{"compound": "Ba3CdTa2O9", "space_group": "P-3m1", "method": "SevenNet-0 (machine-learned potential)", "volume of the conventional unit cell [Å³]": 225.8, "number of atoms in the cell": 15}
{"compound": "Ta", "space_group": "Im-3m", "method": "DFT-PBEsol", "unit cell volume [Å³]": 35.32, "number of atoms in the cell": 2}
{"compound": "CaMoO3", "space_group": "Pnma", "method": "DFT-r2SCAN", "volume of the unit cell [Å³]": 236.6, "number of atoms in the cell": 20}
{"compound": "CoAgSn6", "space_group": "R-3", "method": "PET-OMat-S (machine-learned potential)", "unit cell volume (hexagonal axes) [Å³]": 594.5, "number of atoms in the cell": 24, "volume per atom [Å³]": 24.77}